First-principles data

Co13Y3B2 in P6/mmm
functional: r2SCAN
volume of the unit cell (18 atoms): 230.2 Å³

NdLiS2 in R-3m
functional: PBE
volume of the unit cell (hexagonal axes): 266.6 Å³
number of formula units Z: 3
volume per atom: 22.22 Å³

AlPd7 in Fm-3m
functional: r2SCAN
volume of the unit cell (32 atoms): 470.7 Å³
volume per atom: 14.71 Å³

PtAuRuTi in Pmmm
functional: r2SCAN
volume of the unit cell: 60.34 Å³
number of atoms in the cell: 4

Na2Pb3Cl8 in C2/m
functional: r²SCAN+rVV10
volume of the unit cell: 761.5 Å³
number of formula units Z: 2
volume per atom: 29.29 Å³

HfSnGe2O7 in C2
functional: r²SCAN+D3(BJ)-ATM
volume of the unit cell: 295.1 Å³
number of formula units Z: 2

Cs2H2TeSe in P1
functional: PBEsol
volume of the unit cell (Z = 1): 211.8 Å³

Pt2Te3 in P-3m1
functional: optB86b-vdW
volume of the unit cell (Z = 2): 284.1 Å³
volume per atom: 28.41 Å³

Zr2TiN3 in P-3m1
functional: LDA
volume of the unit cell (Z = 1): 64.58 Å³

MoVGe4 in Cmmm
functional: LDA
volume of the unit cell: 173.2 Å³
number of atoms in the cell: 12

Sn4SbAs2 in Ama2
functional: PBEsol
volume of the unit cell: 826.9 Å³
number of formula units Z: 4

CaBaGe4Se10 in P1
functional: SevenNet-l3i5 (machine-learned potential)
volume of the unit cell: 462.1 Å³
number of formula units Z: 1

In2CdSiP4 in I-42m
functional: r2SCAN
volume of the unit cell: 375.2 Å³
number of atoms in the cell: 16

C8H8BrNOTe in C2/c
functional: r²SCAN+rVV10
volume of the unit cell: 1858 Å³
number of atoms in the cell: 160
volume per atom: 11.61 Å³

calcium nitride bromide in R-3m
functional: PBEsol
volume of the unit cell (hexagonal axes, 12 atoms): 237.5 Å³

WRh2O6 in P-31m
functional: r2SCAN
volume of the unit cell: 93.78 Å³
number of atoms in the cell: 9
volume per atom: 10.42 Å³